Compound; Space group; Theory; Result
AgTeS; P1, #1; r2SCAN+rVV10; "volume of the unit cell 144.8 Å³; number of formula units Z 2"
Sr3GeO; Imma, #74; PBEsol; "volume of the conventional unit cell 503.2 Å³; number of atoms in the cell 20"
Cu4HF3; Pm-3m, #221; HSE06; "unit cell volume 89.17 Å³; number of formula units Z 1"
Zn2STe; P3m1, #156; r2SCAN; unit cell volume (8 atoms) 191.7 Å³
CdHgSe2; Pmn2_1, #31; PET-OMat-S (machine-learned potential); "unit cell volume 242.9 Å³; number of formula units Z 2"
RuNi4; Immm, #71; PBEsol; "volume of the conventional unit cell (Z = 2) 109.8 Å³; volume per atom 10.98 Å³"
Y2Co2I; P6_3/mmc, #194; r2SCAN+rVV10; "unit cell volume 232.9 Å³; number of atoms in the cell 10"
In2GaAlSb4; P-4m2, #115; LDA; unit-cell volume (8 atoms) 246.9 Å³
Mn2FeAl; P4mm, #99; r2SCAN; "cell volume 53.24 Å³; number of formula units Z 1"
Ag2Nb4O11; C2/m, #12; PBEsol; "conventional cell volume (34 atoms) 459.9 Å³; volume per atom 13.53 Å³"
CaY2; P-3m1, #164; r2SCAN; unit cell volume (3 atoms) 108.5 Å³
NdNi2As2; I4/mmm, #139; r2SCAN; cell volume (Z = 2) 166.4 Å³